DFT results

BaPtTe (space group #194), temp. 300 K
functional: r²SCAN+rVV10
phonon frequency below which 50% of the heat is carried for a grain size of 100 nm: 44 cm^-1
phonon frequency below which 90% of the heat is carried for a grain size of 100 nm: 79 cm^-1

Mg3MoN4 (space group #12), temp. 600 K
functional: r2SCAN
phonon frequency below which 50% of the heat is carried for a grain size of 100 nm: 101 cm^-1
phonon frequency below which 90% of the heat is carried for a grain size of 100 nm: 273 cm^-1

MgZr4O9 (space group C2/m), at 600 K
functional: r2SCAN
phonon frequency below which 50% of the heat is carried for a grain size of 100 nm: 101 cm^-1
phonon frequency below which 90% of the heat is carried for a grain size of 100 nm: 245 cm^-1

Ruddlesden-Popper SrSm2Al2O7, temp. 300 K
functional: r2SCAN
phonon frequency below which 50% of the heat is carried for a grain size of 100 nm: 138 cm^-1
phonon frequency below which 90% of the heat is carried for a grain size of 100 nm: 481 cm^-1

Cu2MgSiSe2S2 (space group #5), temp. 600 K
functional: r2SCAN
phonon frequency below which 50% of the heat is carried for a grain size of 100 nm: 42 cm^-1
phonon frequency below which 90% of the heat is carried for a grain size of 100 nm: 95 cm^-1

BaLa2Ta2N6 (space group I4/mmm), at 600 K
functional: r2SCAN
phonon frequency below which 50% of the heat is carried for a grain size of 100 nm: 103 cm^-1
phonon frequency below which 90% of the heat is carried for a grain size of 100 nm: 477 cm^-1

RhSF (space group #156), temp. 600 K
functional: r²SCAN+rVV10
phonon frequency below which 50% of the heat is carried for a grain size of 100 nm: 106 cm^-1
phonon frequency below which 90% of the heat is carried for a grain size of 100 nm: 173 cm^-1

Ca2MgPtO6 (space group #14), temp. 600 K
functional: r2SCAN
phonon frequency below which 50% of the heat is carried for a grain size of 100 nm: 76 cm^-1
phonon frequency below which 90% of the heat is carried for a grain size of 100 nm: 205 cm^-1

ordered MoSe0.5S1.5 (space group #187), temp. 600 K
functional: r²SCAN+rVV10
phonon frequency below which 50% of the heat is carried for a grain size of 100 nm: 114 cm^-1
phonon frequency below which 90% of the heat is carried for a grain size of 100 nm: 174 cm^-1

LiHgPO4 (space group #113), temp. 300 K
functional: r²SCAN+rVV10
phonon frequency below which 50% of the heat is carried for a grain size of 100 nm: 73 cm^-1
phonon frequency below which 90% of the heat is carried for a grain size of 100 nm: 203 cm^-1

Mg2RuH4 (space group #63), temp. 300 K
functional: r2SCAN
phonon frequency below which 50% of the heat is carried for a grain size of 100 nm: 95 cm^-1
phonon frequency below which 90% of the heat is carried for a grain size of 100 nm: 230 cm^-1

MgTi2O5 (space group #15), temp. 300 K
functional: r2SCAN
phonon frequency below which 50% of the heat is carried for a grain size of 100 nm: 115 cm^-1
phonon frequency below which 90% of the heat is carried for a grain size of 100 nm: 303 cm^-1

BaMg5Si3 (space group #63), temp. 300 K
functional: r2SCAN
phonon frequency below which 50% of the heat is carried for a grain size of 100 nm: 80 cm^-1
phonon frequency below which 90% of the heat is carried for a grain size of 100 nm: 243 cm^-1

MnGa2TeSe3 (space group #1), temp. 600 K
functional: r²SCAN+rVV10
phonon frequency below which 50% of the heat is carried for a grain size of 100 nm: 40 cm^-1
phonon frequency below which 90% of the heat is carried for a grain size of 100 nm: 80 cm^-1

ZnMnCr2O6 (space group #146), temp. 600 K
functional: r²SCAN+U
phonon frequency below which 50% of the heat is carried for a grain size of 100 nm: 97 cm^-1
phonon frequency below which 90% of the heat is carried for a grain size of 100 nm: 282 cm^-1

Mg2MnSbO6 (space group #1), temp. 300 K
functional: r²SCAN+U
phonon frequency below which 50% of the heat is carried for a grain size of 100 nm: 110 cm^-1
phonon frequency below which 90% of the heat is carried for a grain size of 100 nm: 288 cm^-1

33R-SiC, temp. 300 K
functional: r2SCAN
phonon frequency below which 50% of the heat is carried for a grain size of 100 nm: 299 cm^-1
phonon frequency below which 90% of the heat is carried for a grain size of 100 nm: 460 cm^-1

Ba4GaSbO8 (space group Cmmm), at 300 K
functional: r2SCAN
phonon frequency below which 50% of the heat is carried for a grain size of 100 nm: 64 cm^-1
phonon frequency below which 90% of the heat is carried for a grain size of 100 nm: 319 cm^-1

murdochite-type Mg6MnO8, temp. 300 K
functional: r²SCAN+U
phonon frequency below which 50% of the heat is carried for a grain size of 100 nm: 162 cm^-1
phonon frequency below which 90% of the heat is carried for a grain size of 100 nm: 429 cm^-1

cubic Cu3B7O13Br, temp. 300 K
functional: r2SCAN
phonon frequency below which 50% of the heat is carried for a grain size of 100 nm: 126 cm^-1
phonon frequency below which 90% of the heat is carried for a grain size of 100 nm: 702 cm^-1

Ca2ZrTiSi2O10 (space group P-1), at 300 K
functional: r2SCAN
phonon frequency below which 50% of the heat is carried for a grain size of 100 nm: 126 cm^-1
phonon frequency below which 90% of the heat is carried for a grain size of 100 nm: 547 cm^-1

NaCaLaH6 (space group P3), at 300 K
functional: r2SCAN
phonon frequency below which 50% of the heat is carried for a grain size of 100 nm: 89 cm^-1
phonon frequency below which 90% of the heat is carried for a grain size of 100 nm: 188 cm^-1

YSi3N5 (space group #19), temp. 300 K
functional: r2SCAN
phonon frequency below which 50% of the heat is carried for a grain size of 100 nm: 98 cm^-1
phonon frequency below which 90% of the heat is carried for a grain size of 100 nm: 444 cm^-1

NiSnO3 (space group #148), temp. 300 K
functional: r²SCAN+U
phonon frequency below which 50% of the heat is carried for a grain size of 100 nm: 94 cm^-1
phonon frequency below which 90% of the heat is carried for a grain size of 100 nm: 229 cm^-1

NdMnO3 (space group #62), temp. 600 K
functional: r²SCAN+U
phonon frequency below which 50% of the heat is carried for a grain size of 100 nm: 75 cm^-1
phonon frequency below which 90% of the heat is carried for a grain size of 100 nm: 418 cm^-1

LaPdSbO6 (space group #149), temp. 300 K
functional: r2SCAN
phonon frequency below which 50% of the heat is carried for a grain size of 100 nm: 81 cm^-1
phonon frequency below which 90% of the heat is carried for a grain size of 100 nm: 254 cm^-1

PbAs2O6 (space group #162), temp. 600 K
functional: r2SCAN
phonon frequency below which 50% of the heat is carried for a grain size of 100 nm: 170 cm^-1
phonon frequency below which 90% of the heat is carried for a grain size of 100 nm: 401 cm^-1

AgAlSnSe4 (space group #82), temp. 600 K
functional: r²SCAN+rVV10
phonon frequency below which 50% of the heat is carried for a grain size of 100 nm: 29 cm^-1
phonon frequency below which 90% of the heat is carried for a grain size of 100 nm: 68 cm^-1

CsGdSiS4 (space group #19), temp. 300 K
functional: r²SCAN+rVV10
phonon frequency below which 50% of the heat is carried for a grain size of 100 nm: 43 cm^-1
phonon frequency below which 90% of the heat is carried for a grain size of 100 nm: 148 cm^-1

Sr2Bi2O5 (space group #14), temp. 300 K
functional: r2SCAN
phonon frequency below which 50% of the heat is carried for a grain size of 100 nm: 46 cm^-1
phonon frequency below which 90% of the heat is carried for a grain size of 100 nm: 267 cm^-1

In7RhGeO8 (space group #216), temp. 300 K
functional: r2SCAN
phonon frequency below which 50% of the heat is carried for a grain size of 100 nm: 54 cm^-1
phonon frequency below which 90% of the heat is carried for a grain size of 100 nm: 130 cm^-1

AuSeO4 (space group #2), temp. 300 K
functional: r²SCAN+rVV10
phonon frequency below which 50% of the heat is carried for a grain size of 100 nm: 43 cm^-1